compound & symmetry & case & method & remark & result \\
\hline
Li$_4$PoO$_4$ & Cmcm & - & r2SCAN & - & electron effective mass 1.20 electron masses \\
Co2Zr3Si4 & C2/m & Hf substituting for Zr (13-fold site), 1 in 9 & r²SCAN+SOC & - & density of states within about 0.4 eV of the Fermi level 0.561 states/eV per atom \\
C$_4$HBr$_2$NO$_2$ & P2$_1$/c & - & r²SCAN+rVV10 & - & bulk modulus 16 GPa \\
Mg$_2$Pd$_3$In$_2$ & R-3m & - & r2SCAN & - & unscreened plasma energy of free electrons 5.82 eV; least unscreened plasma energy over polarisations 4.06 eV; lowest plasmon 11.62 eV; plasmonic quality −ε1/ε2 at 633 nm 1.3; sunlight absorbed by an opaque piece 28 %; daylight through a 10 nm film 43 % \\
C6H4N10S2Zn & C2/c & - & r²SCAN + spin-orbit coupling & The undoped crystal's own electrons and holes change the coefficient by 10 μV/K or more up to 10¹⁸ per cm³ at 900 K, and the second set's often at heavier doping and lower temperature too. Those values hang on the gap, and on giving electrons and holes the same relaxation time. r2SCAN usually makes a gap too narrow. HSE06 gives these bands a gap of 2.39 eV; The holes are so heavy that they may hop rather than move in bands, which the calculation assumes & undoped Seebeck coefficient (best conducting, 900 K) 107 μV/K; undoped Seebeck coefficient (second, 900 K) -565 μV/K \\
MgTiZn$_6$ & P4/mmm & neutral zinc on the magnesium site, calculated in a cell of 32 atoms & HSE06 & - & density of states within about 0.4 eV of the Fermi level 0.440 states/eV per atom \\
NaPtGaO$_4$ & Imma & - & DD-r²SCANH with spin-orbit coupling & - & calculated band gap 2.33 eV \\
Ti3Rh2In3 & P-62m & (10-10) surface, ending in In over Rh & r2SCAN & - & work function 4.51 eV \\
Li$_2$CeLuF$_8$ & I-4 & - & r²SCAN+U & - & mean Bader charge (Li) 0.92 e; mean Bader charge (Ce) 2.36 e; mean Bader charge (Lu) 2.38 e; mean Bader charge (F) -0.82 e \\
C$_6$H$_4$BrNO & P2$_1$/c & - & r²SCAN+rVV10 & - & bulk over shear modulus 2.35; longitudinal sound speed 3.11 km/s; transverse sound speed 1.62 km/s; mean sound speed 1.81 km/s; Debye temperature 239 K; minimum lattice thermal conductivity 0.69 W/(m K) \\
Ti$_2$RhAu & P4/mmm & - & r2SCAN & - & log moment slope with log volume 1.51; hydrostatic bulk modulus 171 GPa \\
In$_5$As$_3$S$_3$ & Pmm2 & at T = 300 K & r²SCAN+rVV10 & - & median speed (heat carriers along the best direction) 1.6 km/s; median lifetime (heat carriers along the best direction) 32 ps \\
CrTaO$_4$ & P2/c & - & r²SCAN+U & - & bulk over shear modulus 2.23; longitudinal sound speed 6.82 km/s; transverse sound speed 3.62 km/s; mean sound speed 4.04 km/s; Debye temperature 546 K; minimum lattice thermal conductivity 1.6 W/(m K) \\
MgAgZn$_2$ & I4/mmm & - & PBEsol & - & lowest optical phonon at the zone centre (negative if imaginary) 117.3 cm⁻¹; resistivity from phonons at 300 K (in the basal plane) 5.755 μΩ cm; resistivity from phonons at 300 K (along c) 10.47 μΩ cm; electron-phonon coupling constant λ 0.321; electrons' mean free path at 300 K 16.72 nm \\
NaNd$_2$OsO$_6$ & P2$_1$/c & - & r²SCAN and HSE06 & - & electronic permittivity 4.39; ionic permittivity 11.7; refractive index 2.10; birefringence 0.059; reflectance below the gap 0.125; electronic polarisability 16.5 Å³ per formula unit \\
Ca$_2$LaCu$_4$Si$_4$ & Immm & - & r2SCAN & metallic, and in good metals electrons carry most of the heat & bulk over shear modulus 1.89; longitudinal sound speed 5.61 km/s; transverse sound speed 3.12 km/s; mean sound speed 3.48 km/s; Debye temperature 391 K; minimum lattice thermal conductivity 0.94 W/(m K) \\